DFT results

When rubidium uranium titanium sulfide (Rb₃U₃TiS₈) (No. 166) is calculated with r²SCAN+rVV10, the absolute value of the nuclear quadrupole coupling constant of titanium is 12.9 MHz and the maximum titanium nuclear quadrupole resonance (NQR) frequency is 2.76 MHz.

When Ba3 Ge1 O1 (No. 140) is calculated with r²SCAN+rVV10, the absolute value of the nuclear quadrupole coupling constant of oxygen is 0.412 MHz and the maximum oxygen nuclear quadrupole resonance (NQR) frequency is 0.124 MHz.

We ran r²SCAN on GaAsO₄·H₂O (No. 15) and found that its absolute value of the nuclear quadrupole coupling constant of hydrogen is 0.167 MHz, its maximum hydrogen nuclear quadrupole resonance (NQR) frequency is 0.128 MHz, its electric field gradient V_zz at As is -2.62 ×10²¹ V/m², its asymmetry parameter of the electric field gradient at As is 0.33, its absolute value of the nuclear quadrupole coupling constant of arsenic is 19.7 MHz and its maximum arsenic nuclear quadrupole resonance (NQR) frequency is 10.0 MHz.

When B2 S1 Ta3 (No. 194) is calculated with r²SCAN, the absolute value of the nuclear quadrupole coupling constant of sulfur is 4.37 MHz and the maximum sulfur nuclear quadrupole resonance (NQR) frequency is 2.18 MHz.

We ran r²SCAN on copper gallium chromium selenide (CuGaCrSe₄) (No. 91) and found that its absolute value of the nuclear quadrupole coupling constant of gallium is 1.10 MHz, its maximum gallium nuclear quadrupole resonance (NQR) frequency is 0.556 MHz, its electric field gradient V_zz at Cr is -0.48 ×10²¹ V/m², its asymmetry parameter of the electric field gradient at Cr is 0.02, its absolute value of the nuclear quadrupole coupling constant of chromium is 1.73 MHz and its maximum chromium nuclear quadrupole resonance (NQR) frequency is 0.867 MHz.

When BaInSi (Imma) is calculated with r²SCAN, the absolute value of the nuclear quadrupole coupling constant of indium is 120 MHz, the maximum indium nuclear quadrupole resonance (NQR) frequency is 19.6 MHz, the electric field gradient V_zz at Si is -3.44 ×10²¹ V/m² and the asymmetry parameter of the electric field gradient at Si is 0.15.

We ran r²SCAN+rVV10 on LiSeH·H₂O (No. 12) and found that its absolute value of the nuclear quadrupole coupling constant of oxygen is 7.15 MHz, its maximum oxygen nuclear quadrupole resonance (NQR) frequency is 1.91 MHz, its electric field gradient V_zz at Se is 36.6 ×10²¹ V/m² and its asymmetry parameter of the electric field gradient at Se is 0.07.

We ran r²SCAN on Sc3Pd2Zn3 (P-62m) and found that its absolute value of the nuclear quadrupole coupling constant of palladium is 196 MHz, its maximum palladium nuclear quadrupole resonance (NQR) frequency is 58.7 MHz, its electric field gradient V_zz at Zn is 5.33 ×10²¹ V/m², its asymmetry parameter of the electric field gradient at Zn is 0.76, its absolute value of the nuclear quadrupole coupling constant of zinc is 15.7 MHz and its maximum zinc nuclear quadrupole resonance (NQR) frequency is 4.32 MHz.

We ran r²SCAN on Ba2GdTaO6 (C2/m) and found that its absolute value of the nuclear quadrupole coupling constant of gadolinium is 57.9 MHz, its maximum gadolinium nuclear quadrupole resonance (NQR) frequency is 32.9 MHz, its electric field gradient V_zz at Ta is 1.08 ×10²¹ V/m², its asymmetry parameter of the electric field gradient at Ta is 0.80, its absolute value of the nuclear quadrupole coupling constant of tantalum is 83.1 MHz and its maximum tantalum nuclear quadrupole resonance (NQR) frequency is 16.6 MHz.

When Ca1 O6 Te1 V1 (No. 163) is calculated with r²SCAN, the absolute value of the nuclear quadrupole coupling constant of vanadium is 9.58 MHz, the maximum vanadium nuclear quadrupole resonance (NQR) frequency is 2.01 MHz, the electric field gradient V_zz at Te is -8.63 ×10²¹ V/m², the asymmetry parameter of the electric field gradient at Te is 0.42, the electric field gradient V_zz at O is 9.95 ×10²¹ V/m² and the asymmetry parameter of the electric field gradient at O is 0.57.

We ran r²SCAN on strontium gadolinium palladium oxide (SrGd₂PdO₅) (No. 127) and found that its absolute value of the nuclear quadrupole coupling constant of gadolinium is 256 MHz and its maximum gadolinium nuclear quadrupole resonance (NQR) frequency is 135 MHz.

We ran r²SCAN+U+rVV10 on barium manganese chloride (BaMnCl₆) (No. 15) and found that its absolute value of the nuclear quadrupole coupling constant of manganese is 15.7 MHz and its maximum manganese nuclear quadrupole resonance (NQR) frequency is 4.68 MHz.